LiBrO₄·3H₂O (P6₃mc)
functional: r2SCAN+SOC
spin-orbit-induced spin splitting in the valence band: 0.00 meV
conduction-band spin splitting: 0.00 meV

C₂H₇NaO₄S₂ (Pna2₁)
functional: r2SCAN+rVV10
density-of-states mass m_d* for holes: 5.9 m_e
valence-band effective DOS at 300 K: 3.6e+20 per cm³
energy offset between the first and second valence bands: 0.00 eV

CsAgHgSe₂ (Cmme)
functional: r2SCAN+rVV10
distance to the convex hull: 33 meV/atom
cohesive energy per atom: 2.65 eV/atom
D_calc: 6.55 g/cm³
formation energy per atom including spin-orbit coupling: -0.636 eV/atom

FePtSi2 (P21/m)
functional: r2SCAN meta-GGA
K_0: 185 GPa

Sc₃Co (Immm)
functional: r2SCAN meta-GGA
product of resistivity and electron mean free path along the least favourable axis: 18.0 ×10⁻¹⁶ Ω m²
spin polarization of the current: 12 %

NiInCr₄S₈ (F-43m)
functional: HSE06 hybrid DFT
theoretical energy band gap: 1.54 eV

SrHPO3·H2O (P21/c)
functional: r2SCAN+rVV10
in-plane electron effective mass: 1.4 m_e
n-type DOS effective mass: 1.8 m_e
conduction-band effective DOS at 300 K: 6.3e+19 per cm³
energy separation between the two lowest conduction bands: 0.44 eV
hole eff. mass: 8.8 m_e
in-plane hole effective mass m*_h,∥: 6.5 m_e

Ti₅Re₄ (P-3m1)
functional: r2SCAN meta-GGA
modulus of rigidity (G): 91 GPa
Young modulus: 237 GPa

Mg₂CuAuAs₂ (Pm)
functional: r2SCAN meta-GGA
remark: metallic, and in good metals electrons carry most of the heat
Pugh ratio (K/G): 3.02
longitudinal sound velocity: 4.24 km s⁻¹
v_t: 2.03 km s⁻¹
average speed of sound: 2.29 km s⁻¹
characteristic Debye temperature Θ: 257 K
minimum phonon thermal conductivity: 0.66 W m⁻¹ K⁻¹

TiNbMo₆ (P4/mmm)
functional: PET-OMat-S (machine-learned potential)
lowest optical phonon frequency at Γ (imaginary shown as negative): 144.7 cm⁻¹

Ba4P3 (Pbam)
functional: r2SCAN and r2SCAN+rVV10
ω_LO,max: 268 cm⁻¹

MoRu2 (C2/m)
functional: r2SCAN meta-GGA
Mo-site V_zz: 1.59 ×10²¹ V/m²
electric field gradient asymmetry η at the molybdenum nucleus: 0.51
magnitude of the Mo quadrupole coupling constant: 0.846 MHz
highest nuclear quadrupole resonance frequency of molybdenum: 0.243 MHz

CrH₂F₂ (C2/m)
functional: r2SCAN+U+rVV10
magnetic moment per atom: 0.00 μB per atom

Sc₃RuZn₈ (P3m1)
functional: r2SCAN meta-GGA
product of resistivity and electron mean free path along the least favourable axis: 31.8 ×10⁻¹⁶ Ω m²

ZrRu(110)/CsF(100)
functional: r2SCAN+rVV10
remark: this method failed a lab check: work of separation
ideal work of separation: 0.72 J/m2

CrIrF₆ (R-3)
functional: r2SCAN+SOC
spin magnetization μ₀M: 0.37 T